{"compound": "Ac2AuP2O", "space_group": "C2/m", "method": "DFT-r2SCAN", "energy above the convex hull [meV/atom]": 0.0, "E_coh per atom [eV/atom]": 5.27, "density ρ [g/cc]": 8.74, "formation energy with SOC [eV/atom]": -1.928}
{"compound": "Zr2TiInO", "space_group": "P4/mmm", "method": "DFT-r2SCAN", "intraband plasma frequency [eV]": 2.69, "Fermi-surface rms average of vF [×10⁵ m/s]": 3.00, "product of electrical resistivity ρ and carrier mean free path λ [×10⁻¹⁶ Ω m²]": 21.8, "ħω_p,min [eV]": 2.06, "Drude plasma energy (maximum over directions) [eV]": 2.96, "ρλ product along the best axis [×10⁻¹⁶ Ω m²]": 18.8}
{"compound": "BaHOBr", "space_group": "P63mc", "method": "r2SCAN+D3(BJ)", "formation energy [eV/atom]": -2.3}
{"compound": "KAg3Sn4Si6As12", "space_group": "R3m", "method": "r2SCAN+rVV10", "density ρ [g/cc]": 5.16, "energy relative to competing phases [meV/atom]": 16, "E_coh per atom [eV/atom]": 3.60}
{"compound": "Cu2O (111) with a Ba3As2O8 (0001) overlayer", "method": "r2SCAN+rVV10", "work of interfacial separation [J/m^2]": 0.967, "minimum distance across the interface d_min [angstrom]": 1.92, "interfacial dipole energy [eV]": -2.59}
{"compound": "ScZr3Fe8", "space_group": "R3m", "method": "r2SCAN+SOC", "magnetocrystalline anisotropy K [MJ/m³]": 0.060, "anisotropy energy E_ani [meV per magnetic atom]": 0.0083, "magnetic anisotropy field HK [T]": 0.16, "dimensionless magnetic hardness (κ)": 0.30, "upper bound on (BH)_max [kJ/m³]": 98, "spin-only magnetisation [T]": 0.92}
{"compound": "MgMnTiS4", "space_group": "Imma", "method": "DFT-r2SCAN", "single-axis rms displacement u_rms (Mg, 298 K) [angstrom]": 0.107, "single-axis rms displacement u_rms (Mn, 298 K) [angstrom]": 0.115, "single-axis rms displacement u_rms (Ti, 298 K) [angstrom]": 0.114, "single-axis rms displacement u_rms (S, 298 K) [angstrom]": 0.101}
{"compound": "Y2CuAgO4", "space_group": "P-6m2", "method": "DFT-PBEsol", "G_VRH [GPa]": 32.77, "Hill-averaged Young's modulus [GPa]": 90.25, "elastic constant C11 [GPa]": 183.1, "elastic constant C12 [GPa]": 65.71, "elastic constant C13 [GPa]": 88.61}